DFT results

crystal & symmetry & theory & result \\
\hline
FeSi-type RuGe & - & DFT (LDA) & conventional cell volume (Z = 4) 110.8 Å³ \\
Sc$_2$InGaN$_4$ (scandium indium gallium nitride) & Cmmm, no. 65 & PET-OMAD-S+D3(BJ) (machine-learned potential) & conventional cell volume (16 atoms) 174.2 Å³; volume per atom 10.89 Å³ \\
LaVO$_4$ (lanthanum vanadate) & I4$_1$/a, no. 88 & DFT-HSE06 & conventional cell volume (24 atoms) 321.1 Å³ \\
K$_2$Na$_3$Ag$_3$Se$_4$ (potassium sodium silver selenide) & Cm, no. 8 & DFT-PBE & conventional cell volume 695.5 Å³; number of formula units Z 2 \\